Calculated properties

* Ag2 Mg9 Sr3 (No. 71): DFT (r2SCAN) energy above the ground-state hull 92 meV atom⁻¹, cohesive energy per atom 1.95 eV per atom, N(EF) 0.60 per eV per atom, band-structure Sommerfeld coefficient γ_band 19.7 mJ/(mol K²), density ρ 2.98 g/cm^3
* Ag1 Ca4 Pd3 (No. 25): DFT (r2SCAN) energy above the ground-state hull 6 meV atom⁻¹, cohesive energy per atom 3.53 eV per atom, N(EF) 0.34 per eV per atom, band-structure Sommerfeld coefficient γ_band 6.32 mJ/(mol K²), density ρ 5.07 g/cm^3